Formula, Space group, Case, Functional, Remark, Surface ionization potential [eV]
monoclinic Cu3In2GaSe6 (001) surface, C2, "terminated by Se over CuIn, from the bulk band edges", r2SCAN, -, 5.01
tetragonal BaPr2MnS5 (101) surface, I4/mcm, "terminated by a half layer of S over S and Pr, from the bulk band edges", HSE06, 4f levels left out, 6.00
hexagonal ScAl3C3 (10-12) surface, P63/mmc, "terminated by a half layer of C over Al, from the bulk band edges", r2SCAN, -, 4.31
monoclinic Cu2ZnSiSe3S (001) surface, Cm, "terminated by a half layer of Cu over 2 Se, from the bulk band edges", r2SCAN, -, 4.58
rhombohedral TeS2 (0001) surface, R-3m, -, r²SCAN+rVV10, -, 6.15
Dy3Ga5O12, Ia-3d, (110) surface, r2SCAN, 4f levels left out, 6.05
rhombohedral CaAl2As2O7 (0001) surface, R32, "terminated by a half layer of Ca over 3 O, from the bulk band edges", HSE06, -, 6.07
trigonal Li2BaCaP2 (11-20) surface, P-3m1, 4.4 Å film, r2SCAN, -, 3.06